Computed values

Task: estimate the HSE06 hybrid DFT result for Rb3Ce2YTe6 (C2/m).
Answer: computed electronic band gap 2.2 eV

Task: estimate the r2SCAN meta-GGA result for KLuO2 (R-3m) (evaluated at temperature T = 600 K).
Answer: κL along a 5.8 W/(m·K), lattice thermal conductivity κl in the b direction 5.8 W/(m·K) and phonon thermal conductivity parallel to c 2.0 W/(m·K)

Q: What does r2SCAN, from the optical spectrum give for Sc4TaN5 (I4/m)?
A: The plasma frequency of the Drude term is 5.18 eV.

Q: What does r2SCAN meta-GGA give for ScPt2Al2 (P21/m)?
A: The cell volume per atom is 17 Å^3/atom.

Task: estimate the r2SCAN with spin–orbit coupling result for free carriers (electrons) in ordered Ga0.8Al0.2Sb (R3m) (remark: The undoped crystal's own electrons and holes change the coefficient by 10 μV/K or more up to 10¹⁸ per cm³ at 900 K, and the second set's often at heavier doping and lower temperature too. Those values hang on the gap, and on giving electrons and holes the same relaxation time. r2SCAN usually makes a gap too narrow. HSE06 gives these bands a gap of 0.76 eV).
Answer: highest power factor normalised by the relaxation time at 300 K 11 ×10¹⁰ W/(m K² s), highest power factor normalised by the relaxation time at 600 K 33 ×10¹⁰ W/(m K² s) and highest power factor normalised by the relaxation time at 900 K 69 ×10¹⁰ W/(m K² s)

Q: What does r2SCAN meta-GGA give for Mg2Pd5Au (Pbam)?
A: The interband ε2 at 3 eV is 11 and the interband ε2 at 5 eV is 4.6.

Task: estimate the rSCAN result for chalcopyrite LiAlTe2.
Answer: cell volume per atom 30 Å^3/atom

Q: What does HSE06 hybrid DFT give for FeVO4 (P-1)?
A: The maximum magnitude of the atomic-sphere moment μ(Fe) is 3.99 μB and the maximum magnitude of the atomic-sphere moment μ(O) is 0.13 μB.

Task: estimate the r2SCAN meta-GGA result for NaTa(BO3)2 (R-3).
Answer: conduction-band effective mass 1.40 m0

Task: estimate the r2SCAN meta-GGA result for a (110) slab of Tl2CdSnTe4 (I-42m) (remark: may be polar).
Answer: specific surface energy 0.4 J m⁻²

Task: estimate the HSE06 hybrid DFT result for interstitial Cu in amorphous Zr2Al2O7 (remark: this method failed its lab check; a learned potential made the glass; the carrier often lies away from the defect).
Answer: site-to-site standard deviation of the ε(+1/0) transition level relative to the valence band maximum 0.14 eV

Task: estimate the r2SCAN meta-GGA result for Fe5Ir4 (I4/mmm).
Answer: logarithmic derivative of the magnetic moment with respect to volume 0.77 and bulk modulus 228 GPa

Q: What does r2SCAN+rVV10 give for Ni(001) deposited on Sn-terminated Zr2SnC(0001) (remark: this method failed its lab check)?
A: The separation work is 3.47 J m⁻², the interfacial work of adhesion (bounded above by 2γ of the metal) is 3.47 J m⁻² and the Young contact angle θY is 79 degrees.

Task: estimate the GAM result for Ti3MgC (Pm-3m) (with the lattice vectors of Ti3AlC).
Answer: lowest zone-center optical phonon frequency (negative if imaginary) 146.4 cm-1

Task: estimate the strained cells' levels (r2SCAN, without spin-orbit coupling) result for BeCdSi2As4 (I-4) (temperature: 600, bands: hse06, carriers: holes, doping: 19).
Answer: hole deformation potential Ξh 2.4 eV

Task: estimate the r2SCAN+rVV10 result for TlRaVS4 (P21/m).
Answer: distance to the convex hull 17 meV/atom, cohesive energy (E_coh) 4.34 eV atom⁻¹, mass per unit volume 5.12 g/cm³ and formation enthalpy with spin-orbit coupling -1.281 eV atom⁻¹